tetragonal Ba5Zn2Sn [I4/mcm, #140]
functional: r2SCAN meta-GGA
distance to the convex hull: 35 meV atom⁻¹
cohesive energy E_c: 2.41 eV/atom
density of states at the Fermi energy: 0.67 per eV per atom
bare linear specific-heat coefficient γ_b: 12.56 mJ/(mol K²)
density ρ: 4.66 g/cc
DFT+SOC formation energy: -0.358 eV/atom

orthorhombic La2AgGeSe5 [Cmc21, #36]
functional: r2SCAN+rVV10
distance to the convex hull: 94 meV atom⁻¹
cohesive energy E_c: 4.62 eV/atom
density of states at the Fermi energy: 0.05 per eV per atom
bare linear specific-heat coefficient γ_b: 1.08 mJ/(mol K²)
density ρ: 6.31 g/cc

HfPd7P2 [I4/mmm]
functional: r2SCAN meta-GGA
distance to the convex hull: 16 meV atom⁻¹
cohesive energy E_c: 4.85 eV/atom
density of states at the Fermi energy: 0.36 per eV per atom
bare linear specific-heat coefficient γ_b: 8.5 mJ/(mol K²)
density ρ: 10.58 g/cc
DFT+SOC formation energy: -0.661 eV/atom

tetragonal YAg2Sn2 [I4/mmm, #139]
functional: r2SCAN meta-GGA
distance to the convex hull: 92 meV atom⁻¹
cohesive energy E_c: 3.58 eV/atom
density of states at the Fermi energy: 0.23 per eV per atom
bare linear specific-heat coefficient γ_b: 2.70 mJ/(mol K²)
density ρ: 7.71 g/cc
DFT+SOC formation energy: -0.309 eV/atom

orthorhombic FeNi5Pd12 [Cmmm, #65]
functional: r2SCAN meta-GGA
distance to the convex hull: 2 meV atom⁻¹
cohesive energy E_c: 4.34 eV/atom
density of states at the Fermi energy: 0.72 per eV per atom
bare linear specific-heat coefficient γ_b: 30.8 mJ/(mol K²)
density ρ: 10.96 g/cc

tetragonal TiFeCo2 [P4/mmm, #123]
functional: r2SCAN meta-GGA
distance to the convex hull: 13 meV atom⁻¹
cohesive energy E_c: 5.00 eV/atom
density of states at the Fermi energy: 0.34 per eV per atom
bare linear specific-heat coefficient γ_b: 3.24 mJ/(mol K²)
density ρ: 7.42 g/cc

tetragonal Sc4PdPt3 [P4/mmm, #123]
functional: r2SCAN meta-GGA
distance to the convex hull: 7 meV atom⁻¹
cohesive energy E_c: 5.88 eV/atom
density of states at the Fermi energy: 0.56 per eV per atom
bare linear specific-heat coefficient γ_b: 10.56 mJ/(mol K²)
density ρ: 10.2 g/cc
DFT+SOC formation energy: -1.201 eV/atom

tetragonal Mg3MnPd4 [P4/mmm, #123]
functional: r2SCAN meta-GGA
distance to the convex hull: 17 meV atom⁻¹
cohesive energy E_c: 3.75 eV/atom
density of states at the Fermi energy: 0.27 per eV per atom
bare linear specific-heat coefficient γ_b: 5.20 mJ/(mol K²)
density ρ: 7.41 g/cc

hexagonal Y8AgIn3 [P63mc, #186]
functional: r2SCAN meta-GGA
distance to the convex hull: 0.0 meV atom⁻¹
cohesive energy E_c: 4.01 eV/atom
density of states at the Fermi energy: 0.76 per eV per atom
bare linear specific-heat coefficient γ_b: 21.5 mJ/(mol K²)
density ρ: 5.70 g/cc

Sc5Mg2RhPt2 [P4/mbm]
functional: r2SCAN meta-GGA
distance to the convex hull: 62 meV atom⁻¹
cohesive energy E_c: 4.82 eV/atom
density of states at the Fermi energy: 0.69 per eV per atom
bare linear specific-heat coefficient γ_b: 16.3 mJ/(mol K²)
density ρ: 6.16 g/cc
DFT+SOC formation energy: -0.773 eV/atom

LaAgAu [P-6m2]
functional: r2SCAN meta-GGA
distance to the convex hull: 20 meV atom⁻¹
cohesive energy E_c: 4.02 eV/atom
density of states at the Fermi energy: 0.73 per eV per atom
bare linear specific-heat coefficient γ_b: 5.19 mJ/(mol K²)
density ρ: 10.03 g/cc
DFT+SOC formation energy: -0.627 eV/atom

BaPt2As2 [C2/m]
functional: r2SCAN meta-GGA
distance to the convex hull: 59 meV atom⁻¹
cohesive energy E_c: 4.68 eV/atom
density of states at the Fermi energy: 0.06 per eV per atom
bare linear specific-heat coefficient γ_b: 0.70 mJ/(mol K²)
density ρ: 9.29 g/cc
DFT+SOC formation energy: -0.826 eV/atom